Within r²SCAN, ordered TaW0.75Mo0.25 [Pmmm] is found to have an electric field gradient (EFG) V_zz at molybdenum nuclei of 0.81 ×10²¹ V/m², an EFG asymmetry parameter η at the Mo site of 0.05, an abs(C_Q) for Mo of 0.430 MHz and a maximum molybdenum nuclear quadrupole resonance (NQR) frequency of 0.129 MHz.

Within r²SCAN, SrCu5P2 [Immm] is found to have an electric field gradient (EFG) V_zz at strontium nuclei of 1.97 ×10²¹ V/m², an EFG asymmetry parameter η at the Sr site of 0.39, an abs(C_Q) for Sr of 14.5 MHz, a maximum strontium nuclear quadrupole resonance (NQR) frequency of 2.39 MHz, an electric field gradient (EFG) V_zz at phosphorus nuclei of 0.65 ×10²¹ V/m² and an EFG asymmetry parameter η at the P site of 0.32.